Computed values

r2SCAN + SOC run on potassium hexachlorotantalate(IV) in Fm-3m, #225 finished: magnetocrystalline anisotropy K = -3.53 MJ/m³, magnetocrystalline anisotropy energy = -5.2 meV per magnetic atom
r2SCAN + SOC run on Ta3FeRu4 in Pmmm finished: magnetocrystalline anisotropy K = 0.46 MJ/m³, magnetocrystalline anisotropy energy = 0.35 meV per magnetic atom
r2SCAN + SOC run on Zr3NbFe8 in R3m finished: magnetocrystalline anisotropy K = 0.013 MJ/m³, spin magnetization = 0.97 T
r2SCAN + SOC run on Y2Fe17C3 in R-3m finished: magnetocrystalline anisotropy K = -0.74 MJ/m³, magnetocrystalline anisotropy energy = -0.075 meV per magnetic atom, spin magnetization = 1.78 T [experiment: Y2Fe17C3 (phase not stated): magnetic anisotropy constant -0.3 MJ/m³, saturation magnetisation 1.24 T (298 K)]